First-principles data

- austinite (calcium zinc arsenate hydroxide), CB electrons: r2SCAN + spin-orbit coupling (S²σ/τ)_max at T = 300 K 2.7 ×10¹⁰ W/(m K² s), (S²σ/τ)_max at T = 600 K 7.4 ×10¹⁰ W/(m K² s), (S²σ/τ)_max at T = 900 K 13 ×10¹⁰ W/(m K² s)
- CdSSeZn (P3m1), CB electrons: HSE06 + spin-orbit coupling (S²σ/τ)_max at T = 300 K 1.6 ×10¹⁰ W/(m K² s), (S²σ/τ)_max at T = 600 K 4.4 ×10¹⁰ W/(m K² s), (S²σ/τ)_max at T = 900 K 7.9 ×10¹⁰ W/(m K² s)
- palmierite-type Ba$_{3}$Nb$_{2}$O$_{8}$, hole-type charge carriers: HSE06 + spin-orbit coupling (S²σ/τ)_max at T = 300 K 28 ×10¹⁰ W/(m K² s), (S²σ/τ)_max at T = 600 K 29 ×10¹⁰ W/(m K² s), (S²σ/τ)_max at T = 900 K 26 ×10¹⁰ W/(m K² s)
- H$_{4}$Na$_{2}$O$_{7}$Te$_{2}$ (P$\bar{1}$), hole-type charge carriers: HSE06 + spin-orbit coupling (S²σ/τ)_max at T = 300 K 9.0 ×10¹⁰ W/(m K² s), (S²σ/τ)_max at T = 600 K 11 ×10¹⁰ W/(m K² s), (S²σ/τ)_max at T = 900 K 13 ×10¹⁰ W/(m K² s)
- Au$_{2}$BaSe$_{2}$ (I4$_{1}$/amd), CB electrons: HSE06 + spin-orbit coupling (S²σ/τ)_max at T = 300 K 6.2 ×10¹⁰ W/(m K² s), (S²σ/τ)_max at T = 600 K 17 ×10¹⁰ W/(m K² s), (S²σ/τ)_max at T = 900 K 32 ×10¹⁰ W/(m K² s)
- BaMgO$_{2}$ (P4/nmm), CB electrons: HSE06 + spin-orbit coupling (S²σ/τ)_max at T = 300 K 3.3 ×10¹⁰ W/(m K² s), (S²σ/τ)_max at T = 600 K 9.3 ×10¹⁰ W/(m K² s), (S²σ/τ)_max at T = 900 K 17 ×10¹⁰ W/(m K² s)
- Ca5SnTe6 (C2/m), electrons: HSE06 + spin-orbit coupling (S²σ/τ)_max at T = 300 K 10 ×10¹⁰ W/(m K² s), (S²σ/τ)_max at T = 600 K 27 ×10¹⁰ W/(m K² s), (S²σ/τ)_max at T = 900 K 45 ×10¹⁰ W/(m K² s)
- AgS$_{3}$Sn$_{2}$Te (R$\bar{3}$m), hole-type charge carriers: r2SCAN + spin-orbit coupling (remark: The undoped crystal's own electrons and holes change the coefficient by 10 μV/K or more up to 10¹⁹ per cm³ at 300 K, up to 10²⁰ at 600 K and up to 10²¹ at 900 K, and the second set's often at heavier doping and lower temperature too. Those values, of which some even have their sign reversed, hang on the gap, and on giving electrons and holes the same relaxation time. r2SCAN usually makes a gap too narrow. HSE06 gives these bands a gap of 0.49 eV) (S²σ/τ)_max at T = 300 K 17 ×10¹⁰ W/(m K² s), (S²σ/τ)_max at T = 600 K 26 ×10¹⁰ W/(m K² s), (S²σ/τ)_max at T = 900 K 24 ×10¹⁰ W/(m K² s)
- AgPN2 (I-42d), electrons: HSE06 + spin-orbit coupling (S²σ/τ)_max at T = 300 K 2.9 ×10¹⁰ W/(m K² s), (S²σ/τ)_max at T = 600 K 7.9 ×10¹⁰ W/(m K² s), (S²σ/τ)_max at T = 900 K 14 ×10¹⁰ W/(m K² s)
- ClHoO$_{4}$W (C2/m), CB electrons: r2SCAN + spin-orbit coupling (S²σ/τ)_max at T = 300 K 4.8 ×10¹⁰ W/(m K² s), (S²σ/τ)_max at T = 600 K 11 ×10¹⁰ W/(m K² s), (S²σ/τ)_max at T = 900 K 16 ×10¹⁰ W/(m K² s)
- AgAuO$_{2}$ (P2$_{1}$/c), CB electrons: r2SCAN + spin-orbit coupling (remark: The undoped crystal's own electrons and holes change the coefficient by 10 μV/K or more up to 10¹⁹ per cm³ at 900 K, and the second set's often at heavier doping and lower temperature too. Those values hang on the gap, and on giving electrons and holes the same relaxation time. r2SCAN usually makes a gap too narrow. HSE06 gives these bands a gap of 1.85 eV) (S²σ/τ)_max at T = 300 K 12 ×10¹⁰ W/(m K² s), (S²σ/τ)_max at T = 600 K 31 ×10¹⁰ W/(m K² s), (S²σ/τ)_max at T = 900 K 48 ×10¹⁰ W/(m K² s)
- O$_{11}$SrTa$_{4}$ (P6$_{3}$22), hole-type charge carriers: r2SCAN + spin-orbit coupling (S²σ/τ)_max at T = 300 K 8.4 ×10¹⁰ W/(m K² s), (S²σ/τ)_max at T = 600 K 17 ×10¹⁰ W/(m K² s), (S²σ/τ)_max at T = 900 K 19 ×10¹⁰ W/(m K² s)
- TaMnCoAl (F-43m), electrons: HSE06 + spin-orbit coupling (S²σ/τ)_max at T = 300 K 19 ×10¹⁰ W/(m K² s), (S²σ/τ)_max at T = 600 K 62 ×10¹⁰ W/(m K² s), (S²σ/τ)_max at T = 900 K 100 ×10¹⁰ W/(m K² s)
- Cu$_{2}$Se$_{3}$Zr (C2/m), hole-type charge carriers: r2SCAN + spin-orbit coupling (remark: The undoped crystal's own electrons and holes change the coefficient by 10 μV/K or more up to 10¹⁸ per cm³ at 600 K and up to 10¹⁹ at 900 K, and the second set's often at heavier doping and lower temperature too. Those values, of which some even have their sign reversed, hang on the gap, and on giving electrons and holes the same relaxation time. r2SCAN usually makes a gap too narrow) (S²σ/τ)_max at T = 300 K 9.7 ×10¹⁰ W/(m K² s), (S²σ/τ)_max at T = 600 K 25 ×10¹⁰ W/(m K² s), (S²σ/τ)_max at T = 900 K 39 ×10¹⁰ W/(m K² s)
- Lu2Sn2O7 (Fd-3m), holes: r2SCAN + spin-orbit coupling (S²σ/τ)_max at T = 300 K 27 ×10¹⁰ W/(m K² s), (S²σ/τ)_max at T = 600 K 40 ×10¹⁰ W/(m K² s), (S²σ/τ)_max at T = 900 K 42 ×10¹⁰ W/(m K² s)
- calcium uranate (R$\bar{3}$m), CB electrons: HSE06 + spin-orbit coupling (remark: The electrons are so heavy that they may hop rather than move in bands, which the calculation assumes) (S²σ/τ)_max at T = 300 K 21 ×10¹⁰ W/(m K² s), (S²σ/τ)_max at T = 600 K 23 ×10¹⁰ W/(m K² s), (S²σ/τ)_max at T = 900 K 21 ×10¹⁰ W/(m K² s)
- C2H8NNaO6P2 (P-1), holes: HSE06 + spin-orbit coupling (S²σ/τ)_max at T = 300 K 7.8 ×10¹⁰ W/(m K² s), (S²σ/τ)_max at T = 600 K 12 ×10¹⁰ W/(m K² s)
- Cu$_{2}$MgS$_{4}$Si (I$\bar{4}$2m), CB electrons: HSE06 + spin-orbit coupling peak τ-scaled power factor σS²/τ at 300 K under the constraint abs(S) ≥ 100 μV K⁻¹ 2.1 ×10¹⁰ W/(m K² s), peak τ-scaled power factor σS²/τ at 600 K under the constraint abs(S) ≥ 100 μV K⁻¹ 42 ×10¹⁰ W/(m K² s)
- TlBiTe2 (R-3m), electrons: r2SCAN + spin-orbit coupling (remark: The undoped crystal's own electrons and holes change the coefficient by 10 μV/K or more up to 10¹⁹ per cm³ at 300 K, up to 10¹⁹ at 600 K and up to 10²⁰ at 900 K, and the second set's often at heavier doping and lower temperature too. Those values hang on the gap, and on giving electrons and holes the same relaxation time. r2SCAN usually makes a gap too narrow. HSE06 gives these bands a gap of 0.05 eV) peak τ-scaled power factor σS²/τ at 300 K under the constraint abs(S) ≥ 100 μV K⁻¹ 8.0 ×10¹⁰ W/(m K² s), peak τ-scaled power factor σS²/τ at 900 K under the constraint abs(S) ≥ 100 μV K⁻¹ 59 ×10¹⁰ W/(m K² s)
- HfO$_{4}$Sn (I4$_{1}$md), hole-type charge carriers: HSE06 + spin-orbit coupling (S²σ/τ)_max at T = 300 K 5.3 ×10¹⁰ W/(m K² s), (S²σ/τ)_max at T = 600 K 14 ×10¹⁰ W/(m K² s), (S²σ/τ)_max at T = 900 K 24 ×10¹⁰ W/(m K² s)
- terbium disulfide (P2$_{1}$/c), hole-type charge carriers: r2SCAN + spin-orbit coupling (remark: The undoped crystal's own electrons and holes change the coefficient by 10 μV/K or more up to 10¹⁸ per cm³ at 600 K and up to 10¹⁹ at 900 K, and the second set's often at heavier doping and lower temperature too. Those values hang on the gap, and on giving electrons and holes the same relaxation time. r2SCAN usually makes a gap too narrow. In the DFT code and without spin-orbit coupling, HSE06 gives these bands a gap of 1.06 eV) (S²σ/τ)_max at T = 300 K 28 ×10¹⁰ W/(m K² s), (S²σ/τ)_max at T = 600 K 53 ×10¹⁰ W/(m K² s), (S²σ/τ)_max at T = 900 K 74 ×10¹⁰ W/(m K² s)
- PRuSe (P2$_{1}$/c), hole-type charge carriers: HSE06 + spin-orbit coupling (S²σ/τ)_max at T = 300 K 4.8 ×10¹⁰ W/(m K² s), (S²σ/τ)_max at T = 600 K 15 ×10¹⁰ W/(m K² s), (S²σ/τ)_max at T = 900 K 32 ×10¹⁰ W/(m K² s)
- HfGe2O6 (C2/c), electrons: HSE06 + spin-orbit coupling (S²σ/τ)_max at T = 300 K 3.1 ×10¹⁰ W/(m K² s), (S²σ/τ)_max at T = 600 K 8.7 ×10¹⁰ W/(m K² s), (S²σ/τ)_max at T = 900 K 16 ×10¹⁰ W/(m K² s)
- CsDyS$_{2}$ (P6$_{3}$/mmc), hole-type charge carriers: HSE06 (S²σ/τ)_max at T = 300 K 13 ×10¹⁰ W/(m K² s), (S²σ/τ)_max at T = 600 K 26 ×10¹⁰ W/(m K² s), (S²σ/τ)_max at T = 900 K 43 ×10¹⁰ W/(m K² s)
- IrScSi (Pnma), hole-type charge carriers: HSE06 + spin-orbit coupling (S²σ/τ)_max at T = 300 K 3.2 ×10¹⁰ W/(m K² s), (S²σ/τ)_max at T = 600 K 8.1 ×10¹⁰ W/(m K² s), (S²σ/τ)_max at T = 900 K 10 ×10¹⁰ W/(m K² s)
- O$_{7}$PVZn$_{2}$ (Cm), hole-type charge carriers: HSE06 + spin-orbit coupling (S²σ/τ)_max at T = 300 K 6.7 ×10¹⁰ W/(m K² s), (S²σ/τ)_max at T = 600 K 16 ×10¹⁰ W/(m K² s), (S²σ/τ)_max at T = 900 K 24 ×10¹⁰ W/(m K² s)
- zinc-blende GeSi, CB electrons: HSE06 + spin-orbit coupling peak τ-scaled power factor σS²/τ at 600 K under the constraint abs(S) ≥ 100 μV K⁻¹ 44 ×10¹⁰ W/(m K² s)
- CuLa$_{2}$S$_{5}$Sb (Ima2), CB electrons: HSE06 + spin-orbit coupling (S²σ/τ)_max at T = 300 K 13 ×10¹⁰ W/(m K² s), (S²σ/τ)_max at T = 600 K 21 ×10¹⁰ W/(m K² s), (S²σ/τ)_max at T = 900 K 23 ×10¹⁰ W/(m K² s)
- rhombohedral ErTlSe2 (No. 166), electrons in the conduction band: HSE06 (S²σ/τ)_max at T = 300 K 16 ×10¹⁰ W/(m K² s), (S²σ/τ)_max at T = 600 K 55 ×10¹⁰ W/(m K² s), (S²σ/τ)_max at T = 900 K 95 ×10¹⁰ W/(m K² s)
- GePdZr (Pnma), CB electrons: HSE06 + spin-orbit coupling (S²σ/τ)_max at T = 300 K 2.9 ×10¹⁰ W/(m K² s), (S²σ/τ)_max at T = 600 K 12 ×10¹⁰ W/(m K² s), (S²σ/τ)_max at T = 900 K 24 ×10¹⁰ W/(m K² s)
- AuKSe (Cmcm), hole-type charge carriers: HSE06 + spin-orbit coupling (S²σ/τ)_max at T = 300 K 7.9 ×10¹⁰ W/(m K² s), (S²σ/τ)_max at T = 600 K 20 ×10¹⁰ W/(m K² s), (S²σ/τ)_max at T = 900 K 31 ×10¹⁰ W/(m K² s)
- N-melilite (N$_{4}$O$_{3}$Si$_{3}$Y$_{2}$), CB electrons: HSE06 + spin-orbit coupling (S²σ/τ)_max at T = 300 K 3.2 ×10¹⁰ W/(m K² s), (S²σ/τ)_max at T = 600 K 8.6 ×10¹⁰ W/(m K² s), (S²σ/τ)_max at T = 900 K 15 ×10¹⁰ W/(m K² s)